{"formula": "AlN", "case": "oxygen dopant on a nitrogen site", "xc": "r2SCAN with HSE06 band edges", "remark": "further charges may be stable", "E(+/-) - E_VBM [eV]": 5.28, "E_CBM - E(+/-) [eV]": 0.32}
{"formula": "trigonal AcNiOsO6", "sg": "P312", "xc": "r2SCAN+U", "electron band mass [m_0]": 3.10}